Simulation summary

formula, symmetry, system, theory, remark, result
LiZr3O, Pm-3m, -, DFT-r2SCAN, -, bulk modulus 116 GPa
Ti5Ru6, Immm, "+2% biaxial strain in the (100) plane, other dimensions held", WC, -, mean density of states in a window of roughly ±0.4 eV centred on E_F 0.746 states/eV per atom
CsRbB2F8, #166, -, DFT-r2SCAN, -, Cs-site V_zz 4.53 ×10²¹ V/m²; (V_xx − V_yy)/V_zz at the Cs site 0.00; Cs quadrupolar coupling constant C_Q (absolute value) 0.376 MHz; maximum cesium nuclear quadrupole resonance (NQR) frequency 0.080 MHz; Rb-site V_zz -3.70 ×10²¹ V/m²; (V_xx − V_yy)/V_zz at the Rb site 0.00
amorphous As16Ge11Te73, -, -, r²SCAN+rVV10, a learned potential made the glass, mean Z*_As 0.98 e; mean Z*_Ge 2.06 e; mean Z*_Te -0.52 e
SnGe2Si5, #121, -, DFT-PBEsol, -, atomic volume 22.3 Å³ per atom
SnCo2Ti2, #166, -, DFT-r2SCAN, -, mean interband ε″ (800–2500 nm) 19
AuRh4Nb5, #123, -, DFT-r2SCAN, -, average volume of niobium atoms by Bader partitioning 13.8 Å^3; average volume of rhodium atoms by Bader partitioning 17.6 Å^3; average volume of gold atoms by Bader partitioning 20.2 Å^3
Zn2CdSnO4, #156, -, DFT-PBEsol, -, atomic volume 14.3 Å³ per atom
Pb2SrBa3S8, #5, on the lattice of Ba3SrSn2S8, DFT-PBEsol, -, lowest zone-center optical phonon frequency (negative if imaginary) 47.38 cm^-1; mean electronic dielectric constant ε_∞ 6.721; orientationally averaged refractive index in the long-wavelength limit 2.592
Al2PtPdSr, #129, -, DFT-r2SCAN, -, Pd quadrupolar coupling constant C_Q (absolute value) 158 MHz; maximum palladium nuclear quadrupole resonance (NQR) frequency 47.4 MHz
Al8Cr4Sm, #139, -, DFT-r2SCAN, -, Cr-site V_zz -3.09 ×10²¹ V/m²; (V_xx − V_yy)/V_zz at the Cr site 0.37; Cr quadrupolar coupling constant C_Q (absolute value) 11.2 MHz; maximum chromium nuclear quadrupole resonance (NQR) frequency 5.73 MHz
NiSi4P4, #1, -, DFT-r2SCAN, -, real dielectric function ε_1(633 nm) 19; imaginary permittivity ε″ at 633 nm 9.2
Na3VCO7P, #11, -, r²SCAN+U, -, E_hull 32 meV/atom; D_calc 2.97 g/cm³
ZrSeS on MoSeS, -, -, r²SCAN+rVV10 with HSE06 band edges, -, electron barrier from MoSeS into ZrSeS -0.502 eV
zinc dicyanamide, #62, hole transport, HSE06 + spin-orbit coupling, "The holes are so heavy that they may hop rather than move in bands, which the calculation assumes", S at carrier concentration 1e+18 cm⁻³ and T = 300 K 805 uV/K; S at carrier concentration 1e+19 cm⁻³ and T = 300 K 607 uV/K; S at carrier concentration 1e+20 cm⁻³ and T = 300 K 408 uV/K; S at carrier concentration 1e+21 cm⁻³ and T = 300 K 208 uV/K
trinickel silicide, #139, -, DFT-r2SCAN, -, average volume of nickel atoms by Bader partitioning 10.3 Å^3; average volume of silicon atoms by Bader partitioning 10.9 Å^3